Calculated properties

| crystal | symmetry | system | functional | remark | result |
|---|---|---|---|---|---|
| monoclinic HfO₂ | P2₁/c, No. 14 | zirconium–vacancy defect pair (Zr(Hf)–V(Hf)) | HSE06 | the host may rearrange around Zr_Hf–v_Hf(+1); a lower state of Zr_Hf–v_Hf(+1) may be missing; shallow levels aren't counted | highest stable charge 1 e |
| 4H-SiC | P63mc | S on C's site | HSE06 | shallow levels aren't counted | highest stable charge 2 e; lowest stable charge 0 e |
| β-Ga₂O₃ | C2/m, No. 12 | calcium–lithium defect pair (Ca(Ga)–Li(Ga)) | HSE06 | the host may rearrange around Ca_Ga–Li_Ga(+1); shallow levels aren't counted | highest stable charge 1 e |
| m-ZrO₂ | - | nitrogen–yttrium defect pair (N(O)–Y(Zr)) | HSE06 | N_O–Y_Zr(+6) has rearranged away from the named sites; the host may rearrange around N_O–Y_Zr(+6); N_O–Y_Zr(+6) may not be converged; shallow levels aren't counted | highest stable charge 6 e |